Calculated properties

When the V_Si (q = 0) defect in Zr2WSi2 (space group P4/mbm) (30-atom supercell, elemental reference states) is calculated with r2SCAN+SOC (remark: doubtful: it includes the strain energy of another functional's geometry), the formation energy E_f is 3.64 eV.